First-principles data

| compound | space group | theory | conventional cell volume [Å³] | number of atoms in the cell |
|---|---|---|---|---|
| Sc<sub>2</sub>NiPdBi<sub>2</sub> | Pm | r2SCAN meta-GGA | 511.0 | 24 |